Simulation summary

Calculations on Ti2Ta3B6 in Cmmm with DFT-r2SCAN yield a theoretical E$_{g}$ of 0.0 eV.

Calculations on SrHfVO5 (strontium hafnium vanadium oxide) in C2/c with DFT-HSE06 yield a theoretical smallest valence-to-conduction band separation at the same k-point of 2.51 eV and a theoretical E$_{g}$^SOC of 2.42 eV.

With DFT-r2SCAN, we obtain for Al$_{6}$Ti$_{7}$ in #166 a plasma frequency ω$_{p}$ of 2.06 eV, a Fermi velocity v$_{F}$ (rms) of 2.13 ×10⁵ m/s, an interconnect figure of merit ρλ of 26.8 ×10⁻¹⁶ Ω m², a lowest free-carrier plasma energy of 1.60 eV, a maximum plasma energy ħω_p of 2.25 eV and a ρ × λ (best axis) of 22.1 ×10⁻¹⁶ Ω m².

With DFT-r2SCAN, we obtain for LuTe in #194 a formation enthalpy of -1.3 eV atom⁻¹.

Calculations on the (10-10) surface of LiMnFeF6 in P321 (ending in half a plane of F over half a plane of F and F, from the bulk band edges) with r2SCAN+U yield a conduction band minimum below the vacuum level of 5.5 eV.

With DFT-r2SCAN, we obtain for Ga$_{3}$Lu$_{2}$La$_{3}$O$_{12}$ garnet a theoretical smallest valence-to-conduction band separation at the same k-point of 3.54 eV.

Calculations on K4LiPu3O12 in P1 with r2SCAN+U yield a distance between the nearest plutonium and oxygen atoms of 1.84 Å, a distance between the nearest lithium and oxygen atoms of 2.01 Å and a distance between the nearest potassium and oxygen atoms of 2.79 Å.

With DFT-r2SCAN, we obtain for Co$_{2}$KSe$_{2}$ in #139 a density ρ of 5.01 g/cm3, a formation energy with respect to competing phases of 45 meV atom⁻¹ and an atomization energy per atom of 3.68 eV atom⁻¹.

Calculations on Fe$_{9}$Mg$_{2}$Y in #166 with PBEsol+DMFT at 600 K with a fixed double counting, paramagnetic yield a gap in the paramagnetic DMFT spectral function of 0.0 eV, a DMFT mass enhancement of 4.09, a coefficient of the T-linear electronic heat capacity per formula unit in DMFT of 371.1 mJ/(mol K²), a largest single-axis instantaneous local moment from dynamical mean-field theory of 2.35 μB and a maximum persistent local magnetic moment along one axis in the paramagnetic state (DMFT) of 1.74 μB.

Calculations on CaOsCoC2 in I-4m2 with WC yield a theoretical E$_{g}$ of 0.0 eV.

With DFT-r2SCAN, we obtain for ScZr4Zn5 in P4/mmm a λ$_{dip}$ (reflectance) of 440 nm and a reflectivity at the bottom of the spectral dip of 49 %.

With DFT-r2SCAN, we obtain for MgY$_{6}$Si$_{2}$Se$_{14}$ in #143 a distance between the nearest silicon and selenium atoms of 2.25 Å, a distance between the nearest magnesium and selenium atoms of 2.69 Å and a distance between the nearest yttrium and selenium atoms of 2.85 Å.

Calculations on MgSrPO$_{4}$F in #15 with SevenNet-0+D3(BJ) (machine-learned potential) (remark: without LO-TO splitting) yield an ω$_{max}$(Γ) of 1013 1/cm.

Calculations on orthorhombic BiVO$_{4}$(010) on a cubic Si(110) substrate with r2SCAN+rVV10 with HSE06 band edges yield a band offset VBM(film) − VBM(substrate) of -2.63 eV and a band offset CBM(film) − CBM(substrate) of -0.199 eV.

With DFT-r2SCAN, we obtain for ZnMoN2 in P63mc (at 300 K) a wavenumber below which vibrational modes carry 50% of the heat current of 148 1/cm and a wavenumber below which vibrational modes carry 90% of the heat current of 265 1/cm.

Calculations on NpAg$_{3}$S$_{4}$ in #13 with DFT-r2SCAN yield a Bader partial charge averaged over Ag sites of 0.53 e, a Bader partial charge averaged over Np sites of 2.01 e and a Bader partial charge averaged over S sites of -0.90 e.

With DFT-r2SCAN, we obtain for Sc4RhIn in P4/mmm (on the lattice of Hf4RhIn) a softest optical mode frequency at q = 0 (negative if unstable) of 82.70 1/cm.

With r2SCAN+D3(BJ), we obtain for TiZrS$_{6}$ in #6 a shortest Zr nearest-neighbour distance of 2.572 Å and a maximum first-shell Zr–neighbour separation r$_{max}$ of 2.708 Å.

Calculations on AlLa in #57 with DFT-r2SCAN yield a bulk modulus B$_{0}$ of 55 GPa.

With SevenNet-0 (machine-learned potential), we obtain for Fe$_{3}$WSi$_{2}$ in #123 ([100] axis strained uniaxially by +0.75%) a volume per atom of 12 Å3/atom.

With DFT-r2SCAN, we obtain for ZnMgLa$_{2}$S$_{5}$ in #36 (calculated at 600 K) a cutoff frequency for 50% of the phonon heat transport in 100 nm grains of 53 1/cm and a cutoff frequency for 90% of the phonon heat transport in 100 nm grains of 132 1/cm.

Calculations on a face-centered cubic Au(111)/rhombohedral MgTiO$_{3}$(0001) stack with r2SCAN+rVV10 with HSE06 band edges (remark: this method failed a lab check: a barrier's change between two metals on one substrate) yield a Φ$_{Bn}$ of 2.75 eV and a Φ$_{Bp}$ of 2.52 eV.

Calculations on ZnCdO2 in P4/mmm (+2.4% uniaxial strain along [001]) with DFT-r2SCAN yield an electronic DOS in a window of about ±0.2 eV centered on the Fermi energy of 0.042 states/eV per atom, a strain energy per atom of 2.769 meV atom⁻¹ and a longitudinal stress in uniaxial tension (+) or compression (−) of 3.136 GPa.

With r2SCAN+U, we obtain for CrF$_{3}$ in #127 a formation energy relative to the convex hull of 22 meV atom⁻¹ and a density ρ of 3.45 g/cm3. When CrF3 (R-3c) is measured, the density is 3.8 g/cm³ (288 to 298 K).

With r2SCAN+rVV10, we obtain for amorphous S$_{38}$Ge$_{37}$Te$_{25}$ (remark: a learned potential made the glass) a density ρ of 4.087 g/cm3, an E-modulus of 23.877 GPa, a mean number of nearest neighbours of 2.747, a bond length (mean) of 2.412 Å and a formation energy E$_{f}$ of -0.136 eV atom⁻¹.

With DFT-r2SCAN, we obtain for anti-NiAs-type NbN (spin-orbit: if heavy) a ρ$_{ph}$(300 K) along the best-conducting direction (r2SCAN, SOC-corrected where applicable) of 15.35 μΩ·cm, a resistivity anisotropy ρ$_{max}$/ρ$_{min}$ (r2SCAN, with any spin-orbit correction) of 1.27, an electrical resistivity due to phonon scattering at 77 K in the Ziman approximation, using r2SCAN with any correction for spin-orbit interaction of 1.26 μΩ·cm, a (1/ρ)(dρ/dT) of the phonon-limited resistivity at room temperature in r2SCAN with any SOC correction of 0.457 % per K, an electron transport relaxation time τ$_{tr}$ at room temperature (Drude model, r2SCAN, incl. any SOC correction) of 28.5 fs and a ħω_p (r2SCAN, incl. any SOC correction) of 3.10 eV.

With DFT-HSE06, we obtain for CsRbPaO4 in I4mm a maximum absolute local magnetic moment on O (atomic-sphere integration) of 0.33 μB and a maximum absolute local magnetic moment on Pa (atomic-sphere integration) of 0.12 μB.

With r2SCAN+rVV10, we obtain for Tl2GeI2Cl2 in I4/mmm a formation energy relative to the convex hull of 17 meV atom⁻¹, an atomization energy per atom of 2.88 eV atom⁻¹, a density ρ of 5.80 g/cm3 and a formation energy with SOC of -0.777 eV atom⁻¹.

Calculations on F-43m BAs(110) on I-42d SiO2(001) with r2SCAN+rVV10 yield a W$_{sep}$ of 0.74 J/m2, a shortest interatomic distance across the interface of 1.44 Å and an interface dipole potential step ΔV of 0.11 eV.

Calculations on BeMgSi$_{2}$As$_{3}$P in #1 with DFT-r2SCAN yield a theoretical E$_{g}$ of 1.4 eV.

With MACE-MPA-0 (machine-learned potential), we obtain for AuKRbAs in #38 a softest optical mode frequency at q = 0 (negative if unstable) of 35.24 1/cm.

Calculations on amorphous B51Ti25Al24 oxide with r2SCAN+rVV10 (remark: a learned potential made the glass) yield a Cahill-Watson-Pohl minimum thermal conductivity at room temperature of 1.2 W m⁻¹ K⁻¹, a high-temperature limit of the Cahill-Pohl minimum thermal conductivity of 1.4 W m⁻¹ K⁻¹, a P-wave velocity V$_{P}$ of 6.08 km/s and a shear wave speed of 3.34 km/s.